| formula | symmetry | theory | result |
|---|---|---|---|
| RuV₂Si | Ama2, #40 | r²SCAN | nearest neighbours (V–V) 2.30 Å; nearest neighbours (V–Ru) 2.34 Å; nearest neighbours (Ru–Si) 2.56 Å |
| CuRb₂Br₂Cl₄ | I4/mmm, #139 | r²SCAN+rVV10 | nearest neighbours (Cu–Cl) 2.26 Å; nearest neighbours (Br–Br) 2.36 Å; nearest neighbours (Rb–Cl) 3.47 Å |
| LaPoF | P63/mmc | r²SCAN | nearest neighbours (La–F) 2.51 Å; nearest neighbours (La–Po) 3.43 Å |
| VSnCsBr₆ | P312, #149 | r²SCAN+U+rVV10 | nearest neighbours (V–Br) 2.61 Å; nearest neighbours (Sn–Br) 2.81 Å; nearest neighbours (Cs–Br) 3.56 Å |
| GaGeI₃ | Cmcm, #63 | r²SCAN+rVV10 | nearest neighbours (Ge–I) 2.98 Å; nearest neighbours (Ga–I) 3.20 Å |
| Sr2BiMgO6 | P21/c | r²SCAN | nearest neighbours (Mg–O) 2.07 Å; nearest neighbours (Bi–O) 2.08 Å; nearest neighbours (Sr–O) 2.54 Å |
| V₃BaO₈ | P2₁/m, #11 | r²SCAN+U | nearest neighbours (V–O) 1.63 Å; nearest neighbours (Ba–O) 2.65 Å |
| CdIrRbH₆ | P312, #149 | r²SCAN | nearest neighbours (Ir–H) 1.66 Å; nearest neighbours (Cd–H) 2.16 Å; nearest neighbours (Rb–H) 2.68 Å |
| ZrK₂CsCl₈ | P2/m, #10 | r²SCAN+rVV10 | nearest neighbours (Zr–Cl) 2.47 Å; nearest neighbours (Cl–Cl) 2.70 Å; nearest neighbours (K–Cl) 3.05 Å; nearest neighbours (Cs–Cl) 3.60 Å |
| C₁₂H₈Cl₃NO₂S | P1̄, #2 | r²SCAN+rVV10 | nearest neighbours (H–N) 1.02 Å; nearest neighbours (C–H) 1.08 Å; nearest neighbours (C–C) 1.38 Å; nearest neighbours (O–S) 1.44 Å; nearest neighbours (C–Cl) 1.73 Å |
| AlMgSm₃S₇ | P6₃, #173 | r²SCAN | nearest neighbours (Al–S) 2.23 Å; nearest neighbours (Mg–S) 2.54 Å; nearest neighbours (Sm–S) 2.80 Å |
| FeRh4Zn2In | P4/mmm | r²SCAN | nearest neighbours (Fe–Rh) 2.60 Å; nearest neighbours (Rh–Zn) 2.60 Å; nearest neighbours (Rh–In) 2.68 Å |
| TaAg₃Se₃S | R3m, #160 | r²SCAN+rVV10 | nearest neighbours (Ta–S) 2.32 Å; nearest neighbours (Ta–Se) 2.48 Å; nearest neighbours (Ag–S) 2.51 Å |
| AlBiBa₂Te₅ | Cmc2₁, #36 | r²SCAN+rVV10 | nearest neighbours (Al–Te) 2.58 Å; nearest neighbours (Bi–Te) 2.97 Å; nearest neighbours (Ba–Te) 3.45 Å |
| Zr₆FeLaCsCl₁₈ | P3̄1c, #163 | r²SCAN+rVV10 | nearest neighbours (Fe–Zr) 2.41 Å; nearest neighbours (Zr–Cl) 2.55 Å; nearest neighbours (La–Cl) 2.80 Å; nearest neighbours (Cs–Cl) 3.80 Å |
| BiSnNi | R3̄m, #166 | r²SCAN+rVV10 | nearest neighbours (Ni–Sn) 2.56 Å; nearest neighbours (Ni–Bi) 2.77 Å |
| Ga₁₅InMg₄ | P4/mmm, #123 | r²SCAN | nearest neighbours (Ga–Ga) 2.92 Å; nearest neighbours (In–Ga) 2.92 Å; nearest neighbours (Mg–Ga) 2.92 Å |
| InCu₂S₃ | Cc, #9 | r²SCAN | nearest neighbours (Cu–S) 2.26 Å; nearest neighbours (In–S) 2.46 Å |
| NbBS | R3̄m, #166 | r²SCAN+rVV10 | nearest neighbours (B–B) 1.85 Å; nearest neighbours (Nb–B) 2.43 Å; nearest neighbours (Nb–S) 2.47 Å |